{"formula": "BiAuS2", "sg": "P2/c", "xc": "r2SCAN+rVV10", "bismuth electric field gradient (Vzz) [×10²¹ V/m²]": -13.0, "Bi quadrupolar asymmetry parameter ηQ": 0.67, "Bi quadrupolar coupling constant CQ (absolute value) [MHz]": 133, "highest nuclear quadrupole resonance frequency of bismuth [MHz]": 21.3, "sulfur electric field gradient (Vzz) [×10²¹ V/m²]": -4.77, "S quadrupolar asymmetry parameter ηQ": 0.71}
{"formula": "CuIrCa", "sg": "Imma, orthorhombic", "xc": "DFT-r2SCAN", "calcium electric field gradient (Vzz) [×10²¹ V/m²]": -1.41, "Ca quadrupolar asymmetry parameter ηQ": 0.91, "Ca quadrupolar coupling constant CQ (absolute value) [MHz]": 1.39, "highest nuclear quadrupole resonance frequency of calcium [MHz]": 0.271, "copper electric field gradient (Vzz) [×10²¹ V/m²]": -6.64, "Cu quadrupolar asymmetry parameter ηQ": 0.04}
{"formula": "In6Ag2Sr", "sg": "P4/mmm, tetragonal", "xc": "DFT-r2SCAN", "strontium electric field gradient (Vzz) [×10²¹ V/m²]": 3.36, "Sr quadrupolar asymmetry parameter ηQ": 0.00, "Sr quadrupolar coupling constant CQ (absolute value) [MHz]": 24.8, "highest nuclear quadrupole resonance frequency of strontium [MHz]": 4.13, "silver electric field gradient (Vzz) [×10²¹ V/m²]": -7.86, "Ag quadrupolar asymmetry parameter ηQ": 0.00}
{"formula": "NiTe2O5", "sg": "Pnma, orthorhombic", "xc": "r2SCAN+U", "nickel electric field gradient (Vzz) [×10²¹ V/m²]": 3.15, "Ni quadrupolar asymmetry parameter ηQ": 0.78, "Ni quadrupolar coupling constant CQ (absolute value) [MHz]": 12.3, "highest nuclear quadrupole resonance frequency of nickel [MHz]": 6.75}
{"formula": "V2YSi2", "sg": "I4/mmm, tetragonal", "xc": "DFT-r2SCAN", "yttrium electric field gradient (Vzz) [×10²¹ V/m²]": -4.80, "Y quadrupolar asymmetry parameter ηQ": 0.00, "vanadium electric field gradient (Vzz) [×10²¹ V/m²]": 0.81, "V quadrupolar asymmetry parameter ηQ": 0.00, "V quadrupolar coupling constant CQ (absolute value) [MHz]": 1.02, "highest nuclear quadrupole resonance frequency of vanadium [MHz]": 0.219}
{"formula": "PuTl6O12", "sg": "R-3, rhombohedral", "xc": "DFT-r2SCAN", "thallium electric field gradient (Vzz) [×10²¹ V/m²]": -29.7, "Tl quadrupolar asymmetry parameter ηQ": 0.43}
{"formula": "GaTiRh2", "sg": "I4/mmm, tetragonal", "xc": "DFT-r2SCAN", "gallium electric field gradient (Vzz) [×10²¹ V/m²]": -0.29, "Ga quadrupolar asymmetry parameter ηQ": 0.00, "Ga quadrupolar coupling constant CQ (absolute value) [MHz]": 1.19, "highest nuclear quadrupole resonance frequency of gallium [MHz]": 0.596}
{"formula": "Sn2Cs2Ge2O7", "sg": "P-3m1, trigonal", "xc": "DFT-r2SCAN", "germanium electric field gradient (Vzz) [×10²¹ V/m²]": 6.54, "Ge quadrupolar asymmetry parameter ηQ": 0.00, "Ge quadrupolar coupling constant CQ (absolute value) [MHz]": 31.0, "highest nuclear quadrupole resonance frequency of germanium [MHz]": 5.16}
{"formula": "HgNa4P2", "sg": "R-3m, rhombohedral", "xc": "r2SCAN+rVV10", "phosphorus electric field gradient (Vzz) [×10²¹ V/m²]": 6.23, "P quadrupolar asymmetry parameter ηQ": 0.00}
{"formula": "In4Ni2Mg", "sg": "R-3m, rhombohedral", "xc": "DFT-r2SCAN", "magnesium electric field gradient (Vzz) [×10²¹ V/m²]": -2.95, "Mg quadrupolar asymmetry parameter ηQ": 0.00, "Mg quadrupolar coupling constant CQ (absolute value) [MHz]": 14.2, "highest nuclear quadrupole resonance frequency of magnesium [MHz]": 4.26}
{"formula": "PtPdNi2V", "sg": "P21/m, monoclinic", "xc": "DFT-r2SCAN", "vanadium electric field gradient (Vzz) [×10²¹ V/m²]": 1.21, "V quadrupolar coupling constant CQ (absolute value) [MHz]": 1.53, "highest nuclear quadrupole resonance frequency of vanadium [MHz]": 0.327, "palladium electric field gradient (Vzz) [×10²¹ V/m²]": 6.68, "Pd quadrupolar asymmetry parameter ηQ": 0.02}
{"formula": "MoV2", "sg": "C2/m, monoclinic", "xc": "DFT-r2SCAN", "molybdenum electric field gradient (Vzz) [×10²¹ V/m²]": -2.25, "Mo quadrupolar asymmetry parameter ηQ": 0.15, "Mo quadrupolar coupling constant CQ (absolute value) [MHz]": 1.20, "highest nuclear quadrupole resonance frequency of molybdenum [MHz]": 0.358}
{"formula": "RbAg2TaCl8", "sg": "P-1", "xc": "r2SCAN+rVV10", "tantalum electric field gradient (Vzz) [×10²¹ V/m²]": 5.76, "Ta quadrupolar asymmetry parameter ηQ": 0.08, "Ta quadrupolar coupling constant CQ (absolute value) [MHz]": 441, "highest nuclear quadrupole resonance frequency of tantalum [MHz]": 94.5}
{"formula": "In6GeBr8", "sg": "R-3, rhombohedral", "xc": "r2SCAN+rVV10", "indium electric field gradient (Vzz) [×10²¹ V/m²]": -3.59, "In quadrupolar asymmetry parameter ηQ": 0.56, "In quadrupolar coupling constant CQ (absolute value) [MHz]": 66.9, "highest nuclear quadrupole resonance frequency of indium [MHz]": 10.9, "germanium electric field gradient (Vzz) [×10²¹ V/m²]": 0.84, "Ge quadrupolar asymmetry parameter ηQ": 0.00}
{"formula": "Sn3Pt2NiYGd2", "sg": "Amm2, orthorhombic", "xc": "DFT-r2SCAN", "gadolinium electric field gradient (Vzz) [×10²¹ V/m²]": 8.50, "Gd quadrupolar asymmetry parameter ηQ": 0.34, "Gd quadrupolar coupling constant CQ (absolute value) [MHz]": 261, "highest nuclear quadrupole resonance frequency of gadolinium [MHz]": 133, "yttrium electric field gradient (Vzz) [×10²¹ V/m²]": 4.23, "Y quadrupolar asymmetry parameter ηQ": 0.48}
{"formula": "Ga11CuLa", "sg": "C2/m, monoclinic", "xc": "DFT-r2SCAN", "lanthanum electric field gradient (Vzz) [×10²¹ V/m²]": 8.60, "La quadrupolar asymmetry parameter ηQ": 0.57, "La quadrupolar coupling constant CQ (absolute value) [MHz]": 42.8, "highest nuclear quadrupole resonance frequency of lanthanum [MHz]": 8.87, "copper electric field gradient (Vzz) [×10²¹ V/m²]": 0.67, "Cu quadrupolar asymmetry parameter ηQ": 0.06}